formula, space group, system, method, result
hexagonal Ge2 Ni1 Sn3 Y3, #189, -, r2SCAN meta-GGA, Y 4d projected DOS at the Fermi level (states/eV per Y atom) 0.70; Ni 3d projected DOS at the Fermi level (states/eV per Ni atom) 0.55; Sn 5s projected DOS at the Fermi level (states/eV per Sn atom) 0.10; Sn 5p projected DOS at the Fermi level (states/eV per Sn atom) 0.31; Ge 4s projected DOS at the Fermi level (states/eV per Ge atom) 0.080; Ge 4p projected DOS at the Fermi level (states/eV per Ge atom) 0.33
triclinic K1 O8, #1, -, r²SCAN+rVV10 shifted to the HSE06 gap, "theoretical E_onset − E_g 0.02 eV; photon energy at which the direct absorption coefficient reaches 10 μm⁻¹ 0.92 eV; ideal solar cell efficiency η (thickness L = 0.5 μm, direct absorption) 25.1 %"
monoclinic Be4 S3 Te1, #6, -, r²SCAN+D3(BJ), heat of formation -0.89 eV/atom
triclinic Mg2 O12 Sr4 Te1 W1, #2, (11-1) slab, r²SCAN+rVV10, E_surf 1.57 J/m²